DFT results

crystal	symmetry	theory	result
Pu4BiSb3	Pm-3m	DFT-PBEsol	conventional cell volume 237.6 Å³; number of atoms in the cell 8; volume per atom 29.70 Å³
Na2TiMoO6	R3	DFT-PBEsol	conventional cell volume (hexagonal axes, 30 atoms) 338.0 Å³; volume per atom 11.27 Å³
Ag2TaNbO6	P4/mmm	DFT-HSE06	conventional cell volume 123.6 Å³; number of formula units Z 1; volume per atom 12.36 Å³
MnOs	Pm-3m	DFT-r2SCAN	conventional cell volume 26.90 Å³; number of atoms in the cell 2